{"compound": "Ti3N2", "space_group": "R-3c", "method": "r²SCAN+DMFT at 600 K with no U on the anions", "ratio of DMFT to DFT optical spectral weight up to 0.5 eV [%]": 97, "light transmittance τv (metal film, thickness 10 nm, DMFT) [%]": 28, "DMFT solar absorptance of a flat surface [%]": 46.5, "DMFT absorption coefficient at 5000 nm [per μm]": 26.2, "R(5000 nm) from DMFT [%]": 84, "paramagnetic gap from the DMFT optics calculation [eV]": 0.0}